Calculations on trigonal CdZnS2 (No. 156) with PBEsol+D3 yield a unit cell volume of 85.00 Å³, a number of formula units Z of 1 and a volume per atom of 21.25 Å³.
With PBE+D3, we obtain for Cs2ClBr (P4/mmm) a unit cell volume of 196.1 Å³ and a number of formula units Z of 1.
With DFT-r2SCAN, we obtain for cubic MgZnPt6 (No. 225) a unit cell volume of 478.8 Å³ and a number of formula units Z of 4.
With MACE-MPA-0 (machine-learned potential), we obtain for Ta5NbSb2 (P-4m2) a unit cell volume of 148.4 Å³ and a number of atoms in the cell of 8.
With MACE-MPA-0 (machine-learned potential), we obtain for MnFe4Co2Pd (P42/mmc) a unit cell volume (16 atoms) of 198.2 Å³.
With DFT-r2SCAN, we obtain for tetragonal Cs2TeBr4I2 (No. 139) a unit cell volume of 737.1 Å³ and a number of formula units Z of 2.
Calculations on Sr2Pt4Si3 (I-4m2) with LAK yield a unit cell volume of 360.8 Å³, a number of formula units Z of 2 and a volume per atom of 20.05 Å³.
Calculations on L10 iron platinum (No. 123) with PET-OMat-S (machine-learned potential) yield a unit cell volume (Z = 1) of 27.97 Å³ and a volume per atom of 13.99 Å³.
Calculations on Cd2Hg2SSe3 (Pm) with DFT-HSE06 yield a unit cell volume of 227.3 Å³, a number of formula units Z of 1 and a volume per atom of 28.41 Å³.
With DFT-HSE06, we obtain for orthorhombic MgCd3Ga5 (No. 42) a unit cell volume (36 atoms) of 721.6 Å³ and a volume per atom of 20.04 Å³.
With DFT-PBEsol, we obtain for rhombohedral ZnAlPS (No. 160) a unit cell volume (hexagonal axes, 12 atoms) of 238.0 Å³.
With DFT-r2SCAN, we obtain for trigonal HfMn2C2 (No. 164) a unit cell volume (Z = 1) of 53.35 Å³ and a volume per atom of 10.67 Å³.
Calculations on hexagonal diplatinum silicide (No. 194) with DFT-PBEsol yield a unit cell volume of 87.56 Å³, a number of formula units Z of 2 and a volume per atom of 14.59 Å³.
With DFT-PBEsol, we obtain for rhombohedral Sr2AuN (No. 160) a unit cell volume (hexagonal axes) of 278.9 Å³ and a number of atoms in the cell of 12.
With DFT-r2SCAN, we obtain for Ta3NbV8 (P3m1) a unit cell volume of 179.4 Å³ and a number of formula units Z of 1.
With DFT-PBEsol, we obtain for NaHfPO5 (C2/c) (remark: doubtful: two programs disagree under PBEsol) a unit cell volume (Z = 4) of 407.6 Å³ and a volume per atom of 12.74 Å³.
With DFT-r2SCAN, we obtain for monoclinic V3Si5Ge (No. 5) a unit cell volume (Z = 2) of 230.5 Å³.
With r2SCAN+U, we obtain for rhombohedral Ni3OsO6 (No. 146) a unit cell volume (hexagonal axes) of 303.6 Å³ and a number of atoms in the cell of 30.
Calculations on Zr4PtNi (P4/mmm) with DFT-r2SCAN yield a unit cell volume of 115.7 Å³ and a number of atoms in the cell of 6.
With SevenNet-0 (machine-learned potential), we obtain for tetragonal LuVSe4 (No. 141) a unit cell volume (Z = 4) of 653.4 Å³.
Calculations on Fe3N2 (Pnma) with SevenNet-l3i5 (machine-learned potential) yield a unit cell volume of 177.4 Å³ and a number of formula units Z of 4.
With DFT-PBEsol, we obtain for orthorhombic Mn3Ga2Al (No. 65) a unit cell volume (12 atoms) of 152.9 Å³.
With DFT-HSE06, we obtain for indium antimonide-I a unit cell volume of 280.6 Å³, a number of atoms in the cell of 8 and a volume per atom of 35.08 Å³.
With DFT-PBEsol, we obtain for orthorhombic TaIr2Co (No. 38) a unit cell volume (16 atoms) of 220.5 Å³.